Q: What does PBEsol+DMFT give for hexagonal TiCrP (P-62m, no. 189)?
A: The coefficient of the T-linear term in the electronic heat capacity is 5.484 mJ/(mol K²).